First-principles data

| formula | space group | method | energy of formation of a 5 nm nanocrystal based on surface slabs optimised with an ML potential instead of DFT [eV/atom] |
|---|---|---|---|
| orthorhombic PrMoN2 | Pnma, orthorhombic | r2SCAN, with faces that a learned potential relaxed and DFT didn't | -0.862 |